Calculated properties

Formula & Symmetry & Functional & Remark & Result \\
\hline
Mg4Ag & I4/m & r2SCAN & - & unit cell volume 205.8 Å³; number of atoms in the cell 10; volume per atom 20.58 Å³ \\
YFe3Al9 & C2/m, no. 12 & r2SCAN & - & cell volume 391.3 Å³; number of formula units Z 2; volume per atom 15.05 Å³ \\
L10 RhMn & - & PBEsol & - & volume of the unit cell (2 atoms) 25.18 Å³; volume per atom 12.59 Å³ \\
CuPdAu7 & P-31c & PET-OMAD-S (machine-learned potential) & - & volume of the unit cell 290.1 Å³; number of atoms in the cell 18 \\
Au7Cu & Fm-3m, no. 225 & MACE-MPA-0 (machine-learned potential) & - & unit cell volume (Z = 4) 558.8 Å³ \\
PdNiGeSi & Pmn21 & PBEsol & - & cell volume V (Z = 2) 111.1 Å³ \\
FeTh3I3 & P21/m, no. 11 & r2SCAN+rVV10 & - & volume of the unit cell (14 atoms) 464.5 Å³ \\
FeF2 & P-3m1 & r2SCAN+U+rVV10 & - & volume of the conventional unit cell 142.8 Å³; number of atoms in the cell 12 \\
CrTc3O6 & P1, no. 1 & r2SCAN+U & - & unit cell volume (10 atoms) 102.9 Å³; volume per atom 10.29 Å³ \\
ordered GaAlSe0.5S2.5 & Pmc21, no. 26 & optB86b-vdW & - & cell volume 404.8 Å³; number of atoms in the cell 20 \\
PtCoNi6 & P4/mmm, no. 123 & PET-OMat-S (machine-learned potential) & - & unit cell volume (8 atoms) 91.71 Å³ \\
Co3InSi6 & R-3m, no. 166 & PBE & - & unit cell volume (hexagonal axes) 429.0 Å³; number of formula units Z 3; volume per atom 14.30 Å³ \\
indium nitride & F-43m, no. 216 & AM05 & - & cell volume V 127.6 Å³; number of atoms in the cell 8 \\
SnGeSi & C2/m, no. 12 & PET-OMAD-S (machine-learned potential) & - & unit cell volume (12 atoms) 302.6 Å³ \\
GaB3P4 & Cm, no. 8 & LDA & - & unit-cell volume (Z = 2) 213.6 Å³ \\
Ti4AlSiN2 & P-6m2, no. 187 & r2SCAN & - & unit cell volume (Z = 1) 101.2 Å³ \\
LaLuY2O6 & P3m1, no. 156 & SevenNet-l3i5 (machine-learned potential) & - & unit cell volume 142.7 Å³; number of formula units Z 1; volume per atom 14.27 Å³ \\
Ni2In & P-3m1 & PET-OMat-S (machine-learned potential) & - & volume of the conventional unit cell (6 atoms) 83.30 Å³; volume per atom 13.88 Å³ \\
VNi2Ag & P4/mmm, no. 123 & MACE-MPA-0 (machine-learned potential) & - & unit-cell volume 53.37 Å³; number of atoms in the cell 4 \\
Na2PdBr6 & R-3 & rev-vdW-DF2 & - & volume of the unit cell (hexagonal axes, Z = 3) 736.8 Å³ \\
Li2ZnGeS4 & Pc, no. 7 & r2SCAN+rVV10 & - & unit cell volume 316.2 Å³; number of formula units Z 2; volume per atom 19.76 Å³ \\
C7H6N4Te & P-1 & HSE06+D3 & - & unit cell volume 423.3 Å³; number of formula units Z 2 \\
L12 LaSn3 & Pm-3m & PET-OMat-S (machine-learned potential) & - & cell volume (Z = 1) 111.8 Å³ \\
MgInBr3 & Pm-3m, no. 221 & rev-vdW-DF2 & - & volume of the conventional unit cell (Z = 1) 147.0 Å³ \\
La5Ir2Pt & Cmcm, no. 63 & r2SCAN & - & volume of the unit cell (Z = 4) 1101 Å³ \\
MgSnBr6 & P312 & HSE06 & - & unit cell volume 228.0 Å³; number of atoms in the cell 8 \\
purple plague (AuAl2) & Fm-3m & r2SCAN & - & unit cell volume (12 atoms) 216.5 Å³ \\
trifluoroiodomethane & Cmc21, no. 36 & r2SCAN+D3(BJ) & doubtful: two programs disagree under rev-vdW-DF2 & conventional cell volume (Z = 4) 388.3 Å³; volume per atom 19.41 Å³ \\
K2Ce(PO4)2 & P21/c, no. 14 & r2SCAN & - & unit cell volume (Z = 4) 709.8 Å³ \\
SrTeSe2 & Cmc21 & r2SCAN+rVV10 & - & cell volume 500.3 Å³; number of atoms in the cell 16 \\
Bi4PtBr4 & C2/m, no. 12 & r2SCAN+D4 & - & volume of the unit cell 553.5 Å³; number of formula units Z 2 \\
In2Ga2P3Sb & R3m & PBEsol & - & cell volume V (hexagonal axes) 595.7 Å³; number of atoms in the cell 24; volume per atom 24.82 Å³ \\